tetragonal CaZr2Ir3 (space group P4/mmm)
functional: r²SCAN
hyperbolic spectral bandwidth Δ(ħω): 0.00 eV
avg. Im ε_inter for λ from 800 to 2500 nm: 37

tetragonal ordered Mg3In0.8Al0.2 (space group P4/mmm)
functional: r²SCAN
hyperbolic spectral bandwidth Δ(ħω): 0.00 eV
avg. Im ε_inter for λ from 800 to 2500 nm: 45

BaNi2Zn9 (space group I41/amd)
functional: r²SCAN
hyperbolic spectral bandwidth Δ(ħω): 0.00 eV
avg. Im ε_inter for λ from 800 to 2500 nm: 49

TiNb2 (space group I4/mmm)
functional: r²SCAN
hyperbolic spectral bandwidth Δ(ħω): 0.00 eV
avg. Im ε_inter for λ from 800 to 2500 nm: 48

AgGaAl4 (space group P2/c)
functional: r²SCAN
hyperbolic spectral bandwidth Δ(ħω): 0.00 eV
avg. Im ε_inter for λ from 800 to 2500 nm: 94

tetragonal Sr2Ag4In3Sn (space group P-4m2)
functional: r²SCAN
hyperbolic spectral bandwidth Δ(ħω): 0.00 eV
avg. Im ε_inter for λ from 800 to 2500 nm: 40

tetragonal Hf2Zn2Al (space group P4/mbm)
functional: r²SCAN
hyperbolic spectral bandwidth Δ(ħω): 0.00 eV
avg. Im ε_inter for λ from 800 to 2500 nm: 29

monoclinic Y4Rh2In5 (space group P2/m)
functional: r²SCAN
hyperbolic spectral bandwidth Δ(ħω): 0.00 eV
avg. Im ε_inter for λ from 800 to 2500 nm: 45